Computed values

| compound | space group | system | theory | calculated energy gap at the surface [eV] |
|---|---|---|---|---|
| pseudo-scheelite CsReO4 (101) surface | - | O-terminated, with O, Re, O, ReO2, 2 O and Cs beneath | DFT-r2SCAN | 4.25 |
| β-PtO2 | Pnnm | (110) surface, ending in O over O and 2 Pt | DFT-r2SCAN | 0.00 |
| Ca2ZrS4 (010) surface | Pbam | S-terminated, with Ca beneath | DFT-r2SCAN | 1.38 |
| Ta2W2O11 (0001) surface | R-3m | O-terminated, with W beneath | r2SCAN+rVV10 | 3.36 |
| 14H-SiC (11-20) surface | P3m1 | SiC-terminated, with SiC beneath | DFT-r2SCAN | 0.99 |
| pyrite-type GeN2 (110) surface | Pa-3 | N-terminated, with Ge2N2 beneath | DFT-r2SCAN | 0.00 |
| La5MgRe3O16 | P-1 | (001) surface, ending in half a plane of La over O | DFT-r2SCAN | 0.50 |
| chalcopyrite MgGeP2 (110) surface | - | P-terminated, with MgGe beneath | DFT-r2SCAN | 1.18 |
| Li2CuW2O8 (12-2) surface | P-1 | terminated by O (out of LiO4), with LiO4, CuW2, LiO3 (out of LiO4) and LiO4 beneath | DFT-r2SCAN | 0.63 |
| chalcopyrite GaAlAs2 | I-42d | (101) surface, ending in half a plane of As over Ga, As and Al | DFT-r2SCAN | 1.13 |